DFT results

ZrCoZn2 in Cmcm; r²SCAN+SOC; magnetic anisotropy constant: 0.61 MJ/m³; magnetic anisotropy energy: 0.23 meV per magnetic atom
CrRu4Ga3 in I4/mmm; r²SCAN+SOC; magnetic anisotropy constant: -0.89 MJ/m³; magnetic anisotropy energy: -0.60 meV per magnetic atom; spin magnetisation: 0.14 T
MgMn2(PO4)2 in P1; r²SCAN+SOC; magnetic anisotropy constant: 0.094 MJ/m³; magnetic anisotropy energy: 0.048 meV per magnetic atom
BaY(PO4)2 in C2/m; r²SCAN+SOC; magnetic anisotropy constant: 0.0019 MJ/m³; magnetic anisotropy energy: 0.0012 meV per magnetic atom; spin magnetisation: 0.06 T
Ba2Mn3Sb2O2 in I4/mmm; r²SCAN+SOC; magnetic anisotropy constant: 0.53 MJ/m³; magnetic anisotropy energy: 0.22 meV per magnetic atom
MnTiN2 in I41/amd; r²SCAN+SOC; magnetic anisotropy constant: 1.31 MJ/m³; magnetic anisotropy energy: 0.31 meV per magnetic atom; magnetic anisotropy field: 2.9 T; magnetic hardness parameter: 1.14; bound on the energy product: 252 kJ/m³; spin magnetisation: 1.13 T
Ca3CrTa3N8 in R-3m; r²SCAN+SOC; magnetic anisotropy constant: 0.022 MJ/m³; magnetic anisotropy energy: 0.026 meV per magnetic atom
YHfFe10 in Pmmm; r²SCAN+SOC; magnetic anisotropy constant: 0.52 MJ/m³; magnetic anisotropy energy: 0.055 meV per magnetic atom; magnetic anisotropy field: 0.81 T; magnetic hardness parameter: 0.50; bound on the energy product: 506 kJ/m³; spin magnetisation: 1.60 T
VAsTe4 in C2/m; r²SCAN+SOC; magnetic anisotropy constant: 3.20 MJ/m³; magnetic anisotropy energy: 3.4 meV per magnetic atom; spin magnetisation: 0.09 T
La6RhO12 in R-3; r²SCAN+SOC; magnetic anisotropy constant: 0.68 MJ/m³; magnetic anisotropy energy: 1.3 meV per magnetic atom; spin magnetisation: 0.12 T
CsLiMnCl4 in P21/m; r²SCAN+SOC; magnetic anisotropy constant: 0.042 MJ/m³; magnetic anisotropy energy: 0.050 meV per magnetic atom
Co11Ni4 in P42/mnm; r²SCAN+SOC; magnetic anisotropy constant: -0.68 MJ/m³; magnetic anisotropy energy: -0.046 meV per magnetic atom; spin magnetisation: 1.66 T
Mn2RhS6 in C2/m; r²SCAN+SOC; magnetic anisotropy constant: 0.15 MJ/m³; magnetic anisotropy energy: 0.075 meV per magnetic atom; magnetic anisotropy field: 0.97 T; magnetic hardness parameter: 1.14; bound on the energy product: 28 kJ/m³; spin magnetisation: 0.38 T
Ni2Pt8Ga in C2/m; r²SCAN+SOC; magnetic anisotropy constant: 2.58 MJ/m³; magnetic anisotropy energy: 1.3 meV per magnetic atom; magnetic anisotropy field: 25 T; magnetic hardness parameter: 6.96; bound on the energy product: 13 kJ/m³; spin magnetisation: 0.26 T
CrFeRu2 in Amm2; r²SCAN+SOC; magnetic anisotropy constant: 1.51 MJ/m³; magnetic anisotropy energy: 0.24 meV per magnetic atom
Ti5MnRu4 in P4/mmm; r²SCAN+SOC; magnetic anisotropy constant: -0.11 MJ/m³; magnetic anisotropy energy: -0.098 meV per magnetic atom